Computed values

formula  symmetry  system  method  Curie point from an HSE06 fit to magnetic orderings [K]
Tc3ScCu3PrO12  #148  transition: Curie  HSE06 fit to orders, Monte Carlo  196